Calculated properties

Mo2S3Se in P3m1, Sb substituting for Se, 1 in 4 / LDA (remark: doubtful) / net spin moment of the cell: 0.000 μB / largest spin moment on one atom: 0.000 μB
orthorhombic Au1 Ge4 K3 in Pmmn, neutral Au(Ge) (site 2 of 2), calculated in a cell of 32 atoms / r2SCAN / net spin moment of the cell: 1.002 μB / largest spin moment on one atom: 0.112 μB
Y3GaAlN5 in Cm, neutral Y vacancy (site 3 of 3), 30-atom cell / PBEsol (remark: doubtful: the moment doesn't fit the electron count, so bands are partly filled on this k-mesh) / net spin moment of the cell: 1.892 μB / largest spin moment on one atom: 0.268 μB
triclinic Li4 O4 Si1 in P-1, N(O) (site 2 of 4), 1-in-16 replacement / r2SCAN / net spin moment of the cell: 1 μB / largest spin moment on one atom: 0.520 μB
rhombohedral Ge1 N4 Si2 in R3m, C(N) (site 4 of 4), 1-in-16 replacement / PBE+D3 (remark: doubtful) / net spin moment of the cell: 0.376 μB / largest spin moment on one atom: 0.117 μB
Ga2Al3P5 in Cm, neutral P vacancy (site 4 of 5), 30-atom cell / r2SCAN / net spin moment of the cell: 0.998 μB / largest spin moment on one atom: 0.218 μB
trigonal In2 N3 Y1 in P-3m1, neutral V(N) (next to 3 In and 3 Y), calculated in a cell of 24 atoms / PBEsol (remark: doubtful: the moment doesn't fit the electron count, so bands are partly filled on this k-mesh) / net spin moment of the cell: 0.625 μB / largest spin moment on one atom: 0.022 μB
monoclinic Lu1 O7 Sc1 Si2 in C2, N(O) (site 3 of 4), 1-in-21 replacement / r2SCAN+rVV10 / net spin moment of the cell: 1 μB / largest spin moment on one atom: 0.511 μB
tetragonal ordered PbZr0.5Ti0.5O3 in P4mm, Cu(Pb) (site 2 of 2), 1-in-6 replacement / PBEsol / net spin moment of the cell: 1 μB / largest spin moment on one atom: 0.539 μB
rhombohedral Al6 C3 N2 in R-3m, O(N), 1-in-6 replacement / PBE (remark: doubtful: the moment doesn't fit the electron count, so bands are partly filled on this k-mesh) / net spin moment of the cell: 0.555 μB / largest spin moment on one atom: 0.013 μB
B20 CoSi in P213, Zn substituting for Co, 1 in 16 / revPBE (remark: doubtful) / net spin moment of the cell: 0.492 μB / largest spin moment on one atom: 0.045 μB
orthorhombic ordered Ga0.5Al0.5N in C222, Pb(Al), biaxial ε∥ = -0.5% in (110) ({100} in cubic indices), 1/8 substitution / PBE / net spin moment of the cell: 0.925 μB / largest spin moment on one atom: 0.128 μB
monoclinic ordered Si0.5Ge2.5N4 in Pm, Sb(Ge) (site 5 of 5), 1-in-10 replacement / PBEsol (remark: doubtful) / net spin moment of the cell: 0.333 μB / largest spin moment on one atom: 0.061 μB
monoclinic Al4 Ge1 O8 in C2/m, neutral Al(i), calculated in a cell of 26 atoms / r2SCAN / net spin moment of the cell: 1 μB / largest spin moment on one atom: 0.149 μB
demicheleite-(Cl) (BiSCl), P(S), 12.5% P doping / PBE+D3(BJ) (remark: doubtful) / net spin moment of the cell: 0.122 μB / largest spin moment on one atom: 0.040 μB
trigonal Al2 In2 N6 Sc1 Y1 in P3m1, neutral V(Al) (site 2 of 2), calculated in a cell of 36 atoms / PBEsol (remark: doubtful) / net spin moment of the cell: 0.386 μB / largest spin moment on one atom: 0.066 μB
orthorhombic ordered Ge1.5Si1.5N4 in Imm2, B(Ge) (6-fold site), 1-in-6 replacement / r2SCAN / net spin moment of the cell: 0.999 μB / largest spin moment on one atom: 0.195 μB
monoclinic Cd3 S2 Te1 in Cm, Sb(Te), 1-in-6 replacement / PBEsol (remark: doubtful) / net spin moment of the cell: 0.257 μB / largest spin moment on one atom: 0.050 μB
trigonal ordered Hf0.5Zr0.5S1.5Se0.5 in P3m1, I(S) (site 1 of 3), 1-in-12 replacement / PBE (remark: doubtful) / net spin moment of the cell: 0.000 μB / largest spin moment on one atom: 0.000 μB
cubic BaSnO3 in Pm-3m, neutral V(Sn), calculated in a cell of 40 atoms / PBE (remark: doubtful: the moment doesn't fit the electron count, so bands are partly filled on this k-mesh) / net spin moment of the cell: 3.333 μB / largest spin moment on one atom: 0.298 μB
orthorhombic Al2 As2 In1 Sb1 in Imm2, neutral H(i), calculated in a cell of 30 atoms / r2SCAN (remark: doubtful) / net spin moment of the cell: 0.175 μB / largest spin moment on one atom: 0.008 μB
rhombohedral F6 Na1 P1 in R-3, neutral V(Na), calculated in a cell of 32 atoms / rVV10 / net spin moment of the cell: 1 μB / largest spin moment on one atom: 0.082 μB
HfO2 in P42/nmc, Ta substituting for Hf, 1 in 8 / AM05 / net spin moment of the cell: 1 μB / largest spin moment on one atom: 0.676 μB
orthorhombic ordered Cd0.5Zn0.5O in Pmn2_1, Fe(Zn), 1-in-8 replacement / r2SCAN (remark: doubtful: the moment doesn't fit the electron count, so bands are partly filled on this k-mesh) / net spin moment of the cell: 4.963 μB / largest spin moment on one atom: 3.663 μB